Task: estimate the r2SCAN+rVV10 result for I<sub>6</sub>S<sub>2</sub>Sn<sub>5</sub> in C2/m, monoclinic.
Answer: exfoliation energy E<sub>exf</sub> with the layer frozen at its bulk geometry 25.9 meV Å⁻², stacking period per layer in the parent crystal 6.67 Å and closest interlayer contact distance 3.71 Å